First-principles data

elpasolite Cs2NaErCl6 by r2SCAN+rVV10 shifted to the HSE06 gap (remark: 4f levels left out) -> long-wavelength limit of the optical refractive index n_∞ 1.68, optical permittivity ε_opt 2.82, real part of the complex refractive index at 589 nm 1.70, reciprocal dispersive power 47, direct optical absorption onset E_onset at 1 μm⁻¹ 6.89 eV, calculated onset energy in excess of the band gap E_g 0.18 eV
tetragonal ordered Mg0.5Cd0.5InCl3 (P4mm) by r2SCAN+rVV10 shifted to the HSE06 gap -> long-wavelength limit of the optical refractive index n_∞ 1.98, optical permittivity ε_opt 3.92, real part of the complex refractive index at 589 nm 2.05, static electronic birefringence 0.002, birefringence at 589 nm 0.002, reciprocal dispersive power 21
trigonal Cs3Ca2HgF9 (P-3m1) by r2SCAN shifted to the HSE06 gap -> long-wavelength limit of the optical refractive index n_∞ 1.54, optical permittivity ε_opt 2.38, real part of the complex refractive index at 589 nm 1.55, static electronic birefringence 0.000, birefringence at 589 nm 0.000, reciprocal dispersive power 72
Ca6VN5 (P63/mcm) by r2SCAN shifted to the HSE06 gap -> long-wavelength limit of the optical refractive index n_∞ 2.41, optical permittivity ε_opt 5.83, real part of the complex refractive index at 589 nm 3.48, static electronic birefringence 0.330, birefringence at 589 nm 2.688, direct optical absorption onset E_onset at 1 μm⁻¹ 2.06 eV
monoclinic CaTiF5 (P21/c) by r2SCAN+U shifted to the HSE06 gap -> long-wavelength limit of the optical refractive index n_∞ 1.47, optical permittivity ε_opt 2.15, real part of the complex refractive index at 589 nm 1.48, static electronic birefringence 0.019, birefringence at 589 nm 0.014, reciprocal dispersive power 48
cubic perovskite lithium barium fluoride by r2SCAN shifted to the HSE06 gap -> long-wavelength limit of the optical refractive index n_∞ 1.56, optical permittivity ε_opt 2.43, real part of the complex refractive index at 589 nm 1.57, reciprocal dispersive power 97, direct optical absorption onset E_onset at 1 μm⁻¹ 9.60 eV, calculated onset energy in excess of the band gap E_g 0.85 eV; vs measured: refractive index = 1.64 (at 193 nm)
tetragonal LaBiO2Br2 (P4mm) by r2SCAN+rVV10 shifted to the HSE06 gap -> long-wavelength limit of the optical refractive index n_∞ 2.29, optical permittivity ε_opt 5.23, real part of the complex refractive index at 589 nm 2.38, static electronic birefringence 0.115, birefringence at 589 nm 0.129, reciprocal dispersive power 19
tetragonal BaSr4Au2O8 (I4/mmm) by r2SCAN shifted to the HSE06 gap -> long-wavelength limit of the optical refractive index n_∞ 2.07, optical permittivity ε_opt 4.30, real part of the complex refractive index at 589 nm 2.13, static electronic birefringence 0.218, birefringence at 589 nm 0.254, reciprocal dispersive power 25
trigonal Cs2KBi2Cl9 (P321) by r2SCAN shifted to the HSE06 gap+SOC -> long-wavelength limit of the optical refractive index n_∞ 1.92, optical permittivity ε_opt 3.67, real part of the complex refractive index at 589 nm 2.01, static electronic birefringence 0.004, birefringence at 589 nm 0.003, reciprocal dispersive power 11
rhombohedral Cs2B12Br12 (R-3) by r2SCAN+rVV10 shifted to the HSE06 gap -> long-wavelength limit of the optical refractive index n_∞ 1.86, optical permittivity ε_opt 3.44, real part of the complex refractive index at 589 nm 1.89, static electronic birefringence 0.001, birefringence at 589 nm 0.001, reciprocal dispersive power 35
tetragonal Cs2SCl4 (I4/mmm) by r2SCAN+rVV10 shifted to the HSE06 gap -> long-wavelength limit of the optical refractive index n_∞ 1.81, optical permittivity ε_opt 3.29, real part of the complex refractive index at 589 nm 1.88, static electronic birefringence 0.356, birefringence at 589 nm 0.421, reciprocal dispersive power 18
monoclinic K3AgCo2F9 (C2/m) by r2SCAN+U shifted to the HSE06 gap -> long-wavelength limit of the optical refractive index n_∞ 1.93, optical permittivity ε_opt 3.73, real part of the complex refractive index at 589 nm 1.78, static electronic birefringence 0.425, birefringence at 589 nm 0.745, direct optical absorption onset E_onset at 1 μm⁻¹ 1.02 eV
orthorhombic Ba2MgBi2 (Cmc21) by r2SCAN+rVV10 shifted to the HSE06 gap -> long-wavelength limit of the optical refractive index n_∞ 3.22, optical permittivity ε_opt 10.4, real part of the complex refractive index at 589 nm 4.11, static electronic birefringence 0.037, birefringence at 589 nm 0.411, direct optical absorption onset E_onset at 1 μm⁻¹ 1.11 eV
CaAlTaO5 (C2/c) by r2SCAN shifted to the HSE06 gap -> long-wavelength limit of the optical refractive index n_∞ 1.87, optical permittivity ε_opt 3.51, real part of the complex refractive index at 589 nm 1.91, static electronic birefringence 0.013, birefringence at 589 nm 0.019, reciprocal dispersive power 39
spinel MgRh2O4 by r2SCAN shifted to the HSE06 gap -> long-wavelength limit of the optical refractive index n_∞ 2.32, optical permittivity ε_opt 5.40, real part of the complex refractive index at 589 nm 2.44, reciprocal dispersive power 14, direct optical absorption onset E_onset at 1 μm⁻¹ 3.33 eV, calculated onset energy in excess of the band gap E_g 0.23 eV
monoclinic RbLiMgBr4 (P21/m) by r2SCAN+rVV10 shifted to the HSE06 gap -> long-wavelength limit of the optical refractive index n_∞ 1.70, optical permittivity ε_opt 2.88, real part of the complex refractive index at 589 nm 1.73, static electronic birefringence 0.019, birefringence at 589 nm 0.020, reciprocal dispersive power 37